We ran r2SCAN on the 193Ir nuclear gamma resonance (NGR) spectrum of Y2MgIr4Ga3 (P-4m2, no. 115) and found that its mean isomer shift δ with respect to metallic iridium is 0.60 mm/s.
When the 193Ir nuclear gamma resonance (NGR) spectrum of Fe3Rh2Ir6 (P-1, no. 2) is calculated with r2SCAN, the mean isomer shift δ with respect to metallic iridium is 0.49 mm/s.